Calculated properties

crystal, symmetry, case, method, remark, surface energy [J m⁻²]
c-BP, -, "(110) face, film thickness 19.2 Å", PET-MAD-S 1.6 (machine-learned potential), -, 2.12
Ba3CaO4, R-3c, (0001) surface, r2SCAN meta-GGA, -, 0.23
MgZn4Zr3, "I4/mmm, tetragonal", (314) face, r2SCAN meta-GGA, -, 1.71
Sb2Se2Te, "R3m, rhombohedral", (01-18) face, r²SCAN+rVV10, -, 0.33
AuRbSn3, "I4mm, tetragonal", (114) face, r2SCAN meta-GGA, -, 0.43
Y3AsS2, P-3m1, "(10-10) surface, 3.4 Å film", DFT (PBEsol), -, 1.31
GeIr2Y2, "Immm, orthorhombic", (101) face, r2SCAN meta-GGA, -, 1.37
La2Mg2Al15, R-3m, (01-11) surface, r2SCAN meta-GGA, -, 0.93
Ni2PtW, "I-4m2, tetragonal", "(100) face, film thickness 5.5 Å", MACE-MPA-0 (machine-learned potential), -, 2.53
In2Ti2O7, Fd-3m, (110) surface, r2SCAN meta-GGA, perhaps lowered by a distortion, 1.04
Cr2Ga6Zr3, "Pmmn, orthorhombic", (012) face, r2SCAN meta-GGA, -, 1.71
Ge3Ni4Si, "P21/m, monoclinic", "(10-1) face, top layer Ge, then Ni", r2SCAN meta-GGA, -, 1.81
TeZr2, "Pnma, orthorhombic", "(100) face, top layer Te, then Zr and Zr", r2SCAN meta-GGA, -, 0.97
Cu4Dy4K2S9, "C2/m, monoclinic", (001) face, r2SCAN meta-GGA, -, 0.49
CF4, "C2/c, monoclinic", (31-2) face, r²SCAN+rVV10, -, 0.10
PtTm2, "Pnma, orthorhombic", (112) face, r2SCAN meta-GGA, -, 1.30